DFT results

[r2SCAN + SOC] RbSc(SeO4)2 (space group No. 147): valence spin splitting = 0.00 meV, valence spin splitting coefficient α = 0.00 eV Å, conduction spin splitting = 0.00 meV, conduction spin splitting coefficient α = 0.00 eV Å